* SrTaP2I (space group Ima2): PET-OMAD-S (machine-learned potential) unit cell volume 520.1 Å³, number of formula units Z 4
* Al4Se3S (space group P3m1): LDA volume of the conventional unit cell (16 atoms) 373.6 Å³
* Sm-Sc-Pd-Ag compound Sm3Sc3Pd2Ag (space group P-62m): r2SCAN unit cell volume (9 atoms) 219.0 Å³
* potassium aluminum hydride KAl2H7 (space group P4/mmm): PBEsol unit-cell volume (10 atoms) 109.8 Å³
* LiPdBeAl (space group F-43m): PBE cell volume (16 atoms) 202.6 Å³
* Co-Ni-Cu-Al compound CoNi2Cu2Al5 (space group P4mm): r2SCAN conventional cell volume (Z = 1) 121.4 Å³
* FeSi7H6 (space group P-43m): r2SCAN unit cell volume (Z = 1) 165.2 Å³, volume per atom 11.80 Å³
* rocksalt niobium(IV) carbide (space group Fm-3m): rSCAN unit cell volume (Z = 4) 91.14 Å³
* cubic strontium zirconium oxide: LDA+U unit cell volume (5 atoms) 68.81 Å³
* iron cobalt germanide FeCo3Ge (space group Cmcm): r2SCAN cell volume V (20 atoms) 229.0 Å³
* C16H12CdCl2N4O2 (space group C2/c): r2SCAN+rVV10 cell volume (Z = 4) 1573 Å³
* B2 YAu: PBEsol unit cell volume 44.72 Å³, number of formula units Z 1
* α-gallia (space group R-3c): MACE-MPA-0+D3(BJ) (machine-learned potential) cell volume (hexagonal axes, Z = 6) 293.6 Å³
* nickel gallium silicide NiGaSi (space group I4/mmm): r2SCAN unit cell volume (12 atoms) 164.9 Å³, volume per atom 13.74 Å³
* InB2N2Sb (space group Cm): PBEsol unit cell volume (Z = 2) 190.8 Å³
* barium iron oxide Ba4FeO5 (space group P-4m2): r2SCAN+U unit cell volume (20 atoms) 383.0 Å³, volume per atom 19.15 Å³
* orthorhombic CaZrO3 (space group Pnma): r2SCAN+D4 conventional cell volume 256.4 Å³, number of atoms in the cell 20
* GaAl5PAs5 (space group P3m1): r2SCAN volume of the unit cell 269.6 Å³, number of formula units Z 1
* indium gallium arsenide InGaAs2 (space group R-3m): r2SCAN conventional cell volume (hexagonal axes, 12 atoms) 250.9 Å³
* Ga4BNP4 (space group Cm): PBEsol unit cell volume 325.6 Å³, number of formula units Z 2, volume per atom 16.28 Å³
* Ta-Nb-Mo compound TaNb2Mo4 (space group R3m): r2SCAN unit cell volume (hexagonal axes) 358.7 Å³, number of formula units Z 3
* C15 Ir2Lu: r2SCAN cell volume 415.7 Å³, number of atoms in the cell 24, volume per atom 17.32 Å³
* gold tantalum fluoride Au2TaF3 (space group C2/m): r2SCAN cell volume V (120 atoms) 1918 Å³, volume per atom 15.98 Å³
* TiRhPt6 (space group P4/mmm): r2SCAN unit-cell volume (8 atoms) 120.1 Å³, volume per atom 15.01 Å³
* Ba-Pd-Zn compound Ba2Pd2Zn15 (space group R-3m): r2SCAN unit-cell volume (hexagonal axes, 57 atoms) 993.5 Å³
* chalcopyrite CdSnAs2 (space group I-42d): r2SCAN conventional cell volume 454.3 Å³, number of formula units Z 4, volume per atom 28.40 Å³
* lead hafnium niobium oxide Pb3HfNb2O9 (space group Cmmm): WC conventional cell volume (30 atoms) 405.3 Å³, volume per atom 13.51 Å³
* CuNbO4 (space group P2/c): r2SCAN cell volume 126.2 Å³, number of atoms in the cell 12
* Ta-V-Ga compound TaV4Ga3 (space group Immm): PBEsol unit cell volume (Z = 2) 224.9 Å³
* Ru-Al compound Ru3Al (space group Fm-3m): r2SCAN (remark: doubtful) cell volume 222.7 Å³, number of formula units Z 4, volume per atom 13.92 Å³
* cesium silver yttrium bromide Cs2AgYBr6 (space group Fm-3m): r2SCAN unit-cell volume 1427 Å³, number of formula units Z 4
* IrCo4 (space group C2/m): PET-OMat-S (machine-learned potential) cell volume 117.2 Å³, number of atoms in the cell 10